Calculated properties

compound; symmetry; functional; result
BiMnS2Br; No. 12; r2SCAN; "average vibrational frequency of the bismuth atoms 75 cm⁻¹; average vibrational frequency of the manganese atoms 129 cm⁻¹; average vibrational frequency of the sulfur atoms 225 cm⁻¹; average vibrational frequency of the bromine atoms 98 cm⁻¹"
YMgCrS4; No. 74; r2SCAN; "average vibrational frequency of the yttrium atoms 151 cm⁻¹; average vibrational frequency of the magnesium atoms 242 cm⁻¹; average vibrational frequency of the chromium atoms 208 cm⁻¹; average vibrational frequency of the sulfur atoms 245 cm⁻¹"